When CoIrF6 in R-3 is calculated with r2SCAN+U, the first moment of the normalized cobalt partial phonon density of states is 216 1/cm, the first moment of the normalized iridium partial phonon density of states is 194 1/cm and the first moment of the normalized fluorine partial phonon density of states is 330 1/cm.
We ran r2SCAN+SOC on YWB₄ in Pbam (remark: The undoped crystal's own electrons and holes change the coefficient by 10 μV/K or more up to 10¹⁸ per cm³ at 300 K, up to 10¹⁹ at 600 K and up to 10²⁰ at 900 K, and the second set's often at heavier doping and lower temperature too. Those values, of which some even have their sign reversed, hang on the gap, and on giving electrons and holes the same relaxation time. r2SCAN usually makes a gap too narrow. HSE06 gives these bands a gap of 0.44 eV) and found that its 300 K thermoelectric power (TEP) without doping is 57 μV/K, its 600 K thermoelectric power (TEP) without doping is -20 μV/K and its 900 K thermoelectric power (TEP) without doping is -67 μV/K.
When Sn₀.₄₇Ga₀.₄₅Zn₀.₀₈O₁.₇ glass is calculated with r2SCAN+rVV10 (remark: a learned potential made the glass; this method failed its lab check; its conductivities tend to be low), the Allen–Feldman thermal conductivity κAF at T = 100 K is 0.450 W m-1 K-1, the Allen–Feldman thermal conductivity κAF at T = 150 K is 0.609 W m-1 K-1, the Allen–Feldman thermal conductivity κAF at T = 200 K is 0.719 W m-1 K-1, the Allen–Feldman thermal conductivity κAF at T = 250 K is 0.796 W m-1 K-1, the Allen–Feldman thermal conductivity κAF at T = 400 K is 0.919 W m-1 K-1 and the Allen–Feldman thermal conductivity κAF at T = 500 K is 0.956 W m-1 K-1.
When the (100) surface of rock-salt CaO in Fm-3m (ending in CaO over CaO, from the bulk band edges) is calculated with r2SCAN, the surface ionization potential (IP) is 4.40 eV.
We ran HSE06 on zircon-type ScAsO₄ and found that its theoretical bandgap is 5.95 eV.
We ran r2SCAN+rVV10 on CdCON₂H₄Cl₂ in P1̄ and found that its highest lattice vibrational frequency is 3635 1/cm, its maximum ωLO(Γ) is 3635 1/cm, its ⟨ωph⟩ is 909 1/cm, its Debye temperature ΘD based on the mean phonon frequency ⟨ω⟩ is 1744 K, its maximum phonon gap is 1682 1/cm and its phonon zero-point energy EZP is 169.1 meV/atom.
When Co2MnO6 in Cmce is calculated with r2SCAN+U+rVV10, the in-plane effective mass of holes is 2.2 mₑ, the hole density-of-states effective mass is 3.1 mₑ, the 300 K effective density of valence-band states NV is 1.4e+20 per cm³, the separation of the two highest valence bands in the VBM spin channel is 0.00 eV and the energy separation between the spin-up and spin-down valence-band maxima is 0.09 eV.
We ran r2SCAN on TmPtGa in Pnma and found that its 400–700 nm absorption cross section per volume of a sphere in water in the small-particle limit is 21 μm²/μm³ and its 700–1350 nm absorption cross section per volume of a sphere in water in the small-particle limit is 6.2 μm²/μm³.
When Tl₄TeSe₂ in Cmcm is calculated with r2SCAN+rVV10, the total solar absorptance of an opaque surface is 62 %, the T_vis of a 10 nm film is 44 %, the hyperbolic bandwidth is 0.00 eV and the absorptive part ε2 of the interband dielectric function averaged from 800 to 2500 nm is 11.
When LaY₂Ni₄Al₂ in C2/m is calculated with r2SCAN, the critical temperature Tc (Coulomb pseudopotential μ* = 0.10) is 0.71 K and the critical temperature Tc (Coulomb pseudopotential μ* = 0.16) is 0.11 K.
When YNbB4 in Immm is calculated with r2SCAN, the DOS at EF is 0.14 per eV per atom.
We ran MACE-MPA-0 (machine-learned potential) on CsCaSbCl₆ in P312 and found that its C44 is 3.55 GPa, its VRH Poisson's ratio is 0.289, its polycrystalline longitudinal sound velocity is 2.500 km/s, its vt (polycrystal) is 1.362 km/s and its θD from elastic constants is 132.8 K.